Zr2VMn3 (P63/mmc) by DFT (r2SCAN) → conventional cell volume 198.7 Å³, number of atoms in the cell 12